Within r2SCAN+rVV10, ZnF2(100) (P42/mnm) with a Sr2Ta2O7(010) (Cmcm) overlayer is found to have a work of separation of 0.567 J/m², a shortest distance across of 2.00 Å and an interface dipole of -1.57 eV.
Within DFT (r2SCAN), FeZn15 (#187) is found to have a nearest neighbours (Fe–Zn) of 2.63 Å and a nearest neighbours (Zn–Zn) of 2.65 Å.
Within DFT (PBEsol), BaLaCuSe4 (#107) is found to have a volume of 24 Å³/atom.
Within r2SCAN+U+rVV10, Rb2CuBr4 (#123) is found to have a theoretical band gap of 1.1 eV.
Sr4Zr3O10 (#61) was studied in hybrid DFT (HSE06), where its magnetic moment equals 0.0 μB/atom.
Within DFT (r2SCAN), HfTi5C4 (#156) is found to have a lattice constant a of 3.102 Å, a lattice constant c of 15.32 Å, a density of 6.060 g/cm³ and a mean distance to the nearest neighbour of 2.116 Å.
CaSn(H2PO2)6 (#148) was studied in r2SCAN+rVV10, where its field gradient Vzz (P) equals 4.30 ×10²¹ V/m² and its field gradient's asymmetry (P) equals 0.26.
UTe2Cl2 (#12) was studied in r2SCAN+rVV10, where its electron mass within layers equals 0.22 m_e, its electron density of states mass equals 1.6 m_e, its effective density of conduction states at 300 K equals 4.9e+19 per cm³, its distance to the next conduction band of its spin equals 0.19 eV, its hole mass equals 1.3 m_e and its hole mass within layers equals 1.8 m_e.
Within hybrid DFT (HSE06), La2AgC (R-3m) is found to have a density of states within about 0.2 eV of the Fermi level of 0.632 states/eV per atom and a mean Fermi velocity of 3.599 10⁵ m/s.
Within DFT (r2SCAN), Cu5Ga (#12) is found to have an absorption of a small sphere in water (400 to 700 nm) of 26 μm²/μm³ and an absorption of a small sphere in water (700 to 1350 nm) of 0.88 μm²/μm³.
Within DFT (r2SCAN), ScMg4Zn5 (#123) is found to have a states at the Fermi level per eV per atom of its element (Sc 3d) of 1.08 and a states at the Fermi level per eV per atom of its element (Zn 3d) of 0.006.
Within DFT (r2SCAN), CaBe2N2 (#140) (remark: without LO-TO splitting) is found to have a highest zone-center phonon of 1112 cm-1.
CsCl-type CeHg (#221) was studied in DFT (r2SCAN), where its magnetic moment equals 0.0 μB/atom.
Within DFT (r2SCAN), BaGeTeO6 (#188) (calculated at 600 K) is found to have a median free path (heat carriers) of 16 nm, a median speed (heat carriers) of 2.7 km/s and a median lifetime (heat carriers) of 7.0 ps.
Mg3ZnSe4 (Pmn21) was studied in DFT (r2SCAN), where its density equals 3.71 g/cm³, its energy above competing phases equals 10 meV/atom and its cohesive energy equals 3.40 eV/atom.
RbBiMnCl6 (#163) was studied in hybrid DFT (HSE06), where its sizes of the largest moments within atomic spheres (Mn) equals 4.51 μB.
Within DD-r2SCANH, Ba2Mg2SeS3 (#25) is found to have a theoretical smallest direct gap of 3.803 eV.
Within DFT (r2SCAN), strontium incorporated on the hafnium sublattice next to aluminum incorporated on the hafnium sublattice in HfZrO4 (#7) (chemically ordered alloy) (remark: the host may rearrange around Al_Hf–Sr_Hf(-1)) is found to have a binding energy (positive if they attract) (Al_Hf(-1) + Sr_Hf(0) → Al_Hf–Sr_Hf(-1)) of 1.47 eV.
Within SevenNet-l3i5 (machine-learned potential), Cs2KOBr (#123) is found to have a lowest optical phonon at the zone centre (negative if imaginary) of -31.32 cm⁻¹.
Within r2SCAN shifted to the HSE06 gap, AuRhS2 (#13) is found to have a theoretical onset above band gap of 0.02 eV, an onset of direct absorption at 10 per μm of 1.90 eV, a direct absorption at 589 nm of 16 per μm and an efficiency of an ideal solar cell 0.5 μm thick by direct absorption of 30.3 %.
Within PET-MAD-S 1.6+D3(BJ) (machine-learned potential), In3Ga2Sb5 (#8) is found to have a bulk modulus of 46 GPa.
TaFe2Ru (#99) was studied in r2SCAN with spin–orbit coupling, where its orbital moments (spins along a, Ta) equals -0.025 μB.
Within MS1, LaIrSbO6 (P-31c) is found to have a magnetic moment of 0.1 μB/atom.
LiTcO4·3H2O (P63mc) was studied in r2SCAN+rVV10, where its mean phonon frequency (Li) equals 347 cm-1, its mean phonon frequency (Tc) equals 296 cm-1, its mean phonon frequency (O) equals 412 cm-1 and its mean phonon frequency (H) equals 1681 cm-1.